Calculated properties

CaBr2·H2O (space group Pnma) was studied in r2SCAN+rVV10 shifted to the HSE06 gap, where its refractive index at long wavelengths equals 1.83, its electronic permittivity equals 3.36, its refractive index at 589 nm equals 1.87, its birefringence at long wavelengths equals 0.032, its birefringence at 589 nm equals 0.032 and its Abbe number equals 35.
Within HSE06, Na5OsO4N (space group Cmcm) is found to have a calculated least direct gap of 2.59 eV, a calculated band gap with spin-orbit coupling of 2.52 eV and a calculated least direct gap with spin-orbit coupling of 2.60 eV.
Within HSE06, Li6OsN4 (space group P42/nmc) is found to have a sizes of the largest moments within atomic spheres (Os) of 0.69 μB and a sizes of the largest moments within atomic spheres (N) of 0.14 μB.
Within r2SCAN with HSE06 band edges, boron at the nitrogen position (BN) in wurtzite aluminum nitride is found to have a transition level above valence band (-1/-2) of 3.83 eV and a transition level below conduction band (-1/-2) of 1.76 eV.
Within r2SCAN with HSE06 band edges, N vacancy in Ga3AlN4 (space group Cm) (site 2a at 0.44 0 0.77) is found to have a unpaired electrons (charge +3) of 0.00, a unpaired electrons (charge +2) of 1, a unpaired electrons (charge +1) of 0.00, a unpaired electrons (charge 0) of 1 and a unpaired electrons (charge -1) of 0.00.
Within PET-MAD-S 1.6 (machine-learned potential), a neutral Fe vacancy in Fe3Sn7 (space group Im-3m) (40-atom cell, Sn-rich) is found to have a defect formation energy of 1.04 eV.
Within r2SCAN, hexagonal ScAgAl (space group P-62m) is found to have an absorption of a small sphere in water (400 to 700 nm) of 18 μm²/μm³ and an absorption of a small sphere in water (700 to 1350 nm) of 4.6 μm²/μm³.
monoclinic ZrW2O6 (space group P21/c) was studied in r2SCAN, where its shear modulus equals 120 GPa and its Young's modulus equals 314 GPa.
Within r2SCAN, tetragonal Y2Ni3AgSn4 (space group P-4m2) (remark: metallic, and in good metals electrons carry most of the heat) is found to have a bulk over shear modulus of 3.60, a longitudinal sound speed of 4.26 km/s, a transverse sound speed of 1.92 km/s, a mean sound speed of 2.16 km/s, a Debye temperature of 237 K and a minimum lattice thermal conductivity of 0.61 W/(m K).
Cs2CdGeS4 (space group Fddd) was studied in r2SCAN+rVV10, where its volume equals 31.8 Å³ per atom.
Within r2SCAN, Sb-121 Moessbauer spectrometry of tetragonal LaPd2SbAs (space group P4/nmm) is found to have an isomer shift against InSb (Sb) of 1.72 mm/s, a quadrupole coupling (Sb) of -1.33 mm/s, a field gradient Vzz (Sb) of 3.03 ×10²¹ V/m² and a field gradient's asymmetry (Sb) of 0.00.
orthorhombic Ba2Au3Sn (space group Imm2) was studied in r2SCAN, where its states at the Fermi level equals 0.47 per eV per atom.
Within r2SCAN+U shifted to the HSE06 gap, Na2Li2MnO4 (space group C2/m) is found to have a refractive index at long wavelengths of 1.95, an electronic permittivity of 3.80, a refractive index at 589 nm of 2.04, a birefringence at long wavelengths of 0.166, a birefringence at 589 nm of 0.190 and a Abbe number of 13.
Iridium at the cadmium position (IrCd) in zinc-blende cadmium sulfide (substitution level 1/16) was studied in HSE06, where its calculated widest gap near the Fermi level equals 1.256 eV, its calculated gap between filled and empty levels equals 1.256 eV, its net spin moment of the cell equals 3 μB and its largest spin moment on one atom equals 1.714 μB. Experimentally, undoped CdS (sphalerite, F-43m) has a band gap of 2.42 eV (298 K).
Within r2SCAN, orthorhombic Ti2Nb10InSn3 (space group Pmmm) is found to have a states at the Fermi level of 1.31 per eV per atom.
tetragonal SnGeVO6 (space group P42nm) was studied in r2SCAN+U, where its mean electron mass equals 4.10 electron masses.